Computed values

When SrMgCuP2 (space group #156) is calculated with PBE, the volume of the unit cell (Z = 1) is 106.6 Å³ and the volume per atom is 21.33 Å³.
We ran HISS on LaRu2Si2B (space group #123) and found that its conventional cell volume is 91.59 Å³ and its number of formula units Z is 1.
When Na4PbO3 (space group #9) is calculated with LDA, the conventional cell volume is 517.0 Å³, the number of formula units Z is 4 and the volume per atom is 16.16 Å³.
When TaInO2 (space group #166) is calculated with PBEsol, the cell volume (hexagonal axes) is 172.2 Å³, the number of formula units Z is 3 and the volume per atom is 14.35 Å³.